Y<sub>2</sub>O<sub>3</sub> (yttrium oxide) in Fddd, orthorhombic
functional: r2SCAN meta-GGA
net magnetic moment μ: 0.00 μB/atom